First-principles data

ScCoRh2B in P4/mmm was studied in DFT-r2SCAN, where its volume of the unit cell equals 65.10 Å³ and its number of atoms in the cell equals 5.
Within DFT-PBEsol, In2GaAl2N5 in R3m is found to have a unit cell volume (hexagonal axes, 30 atoms) of 377.8 Å³.